Calculated properties

When Sr2BiTaO6 (Pmm2) is calculated with PBE (remark: doubtful), the hole eff. mass (directional harmonic avg.) is 1.042 m₀.
When Al1 B2 Ga1 N4 (No. 38) (+2% uniaxial strain along [100], other dimensions held) is calculated with PBEsol, the hole eff. mass (directional harmonic avg.) is 0.647 m₀, the strain energy E_s is 5.042 meV/atom and the σ_uniaxial (tensile > 0) is 10.07 GPa.
We ran LDA on chalcopyrite MgSiP2 and found that its hole eff. mass (directional harmonic avg.) is 0.340 m₀.
In experiments on unstrained ZnO (wurtzite, P63mc), the hole mass is 0.59 m_e (single value). When ZnO (F-43m) (-1.2% uniaxial strain along [110]) is calculated with r²SCAN, the hole eff. mass (directional harmonic avg.) is 0.511 m₀, the strain energy E_s is 0.590 meV/atom and the σ_uniaxial (tensile > 0) is -1.444 GPa.
When cubic BAs (F-43m) (+3% biaxial strain in the (001) plane, other dimensions held) is calculated with GFN1-xTB (tight binding), the hole eff. mass (directional harmonic avg.) is 0.192 m₀, the strain energy E_s is 25.76 meV/atom and the ⟨σ_∥⟩ (tension positive) is 9.782 GPa.
When Cl1 I1 Sb2 Te2 (No. 156) is calculated with PBE+D3(BJ), the hole eff. mass (directional harmonic avg.) is 0.594 m₀, the isotropic shear modulus μ (Hill approximation) is 13.83 GPa, the Young's modulus (Voigt–Reuss–Hill average) is 34.83 GPa, the C11 is 51.84 GPa and the C12 is 18.42 GPa.
We ran revPBE+D3(BJ) on C2 Ge1 Si1 (No. 115) (-0.5% uniaxial strain along [001]) and found that its hole eff. mass (directional harmonic avg.) is 0.428 m₀.
We ran PBEsol on I1 Li1 (No. 225) (-0.75% biaxial strain in the (001) plane) (remark: doubtful) and found that its hole eff. mass (directional harmonic avg.) is 0.645 m₀.
When Al1 Ga2 In1 P4 (No. 6) is calculated with rSCAN, the hole eff. mass (directional harmonic avg.) is 0.305 m₀.
When La1 O3 Sc1 (No. 156) is calculated with PBE, the hole eff. mass (directional harmonic avg.) is 2.056 m₀.
We ran GLLB-SC on Ca1 Pb1 S2 (No. 123) and found that its hole eff. mass (directional harmonic avg.) is 0.152 m₀.
Measurements on unstrained S1 Zn1 (zincblende, F-43m) find a hole mass of 0.59 m_e (300 K). When S1 Zn1 (No. 216) (on the lattice of ZnSe) is calculated with PBE+SOC, the hole eff. mass (directional harmonic avg.) is 0.334 m₀.